Computed values

r2SCAN+rVV10 gives orthorhombic MgCaBaAs2 [Cmc21, No. 36] an average Ba Bader charge of 1.33 e, an average Ca Bader charge of 1.39 e, an average Mg Bader charge of 1.55 e and an average As Bader charge of -2.14 e.